Within an estimate of Ce³⁺'s light (r2SCAN+U ΔSCF and a learned potential's force constants), BaCaMgH6 [R3, rhombohedral] (remark: in a strongly distorted host) is found to have an estimated ΔE_Stokes(Ce³⁺) of 0.53 eV and an estimated FWHM of each of the two Ce³⁺ emission bands at room temperature of 368 meV.
Na3LaH2O2 [I4/mmm, tetragonal] was studied in an estimate of Ce³⁺'s light (r2SCAN+U ΔSCF and a learned potential's force constants), where its estimated ΔE_Stokes(Ce³⁺) equals 0.30 eV and its estimated FWHM of each of the two Ce³⁺ emission bands at room temperature equals 268 meV.